tetragonal NiTe (nickel(II) telluride) (I4/m, tetragonal)
functional: PBEsol+DMFT
γ_el: 4.160 mJ/(mol K²)